Calculated properties

Q: What does PBE give for Co₇Fe₄Nb₂ [R3̄m]?
A: The total spin moment is 17.33 μB per formula unit.

Task: estimate the r²SCAN+U result for CuF₄Tl₂ [I4/mmm].
Answer: total spin moment 0.00 μB per formula unit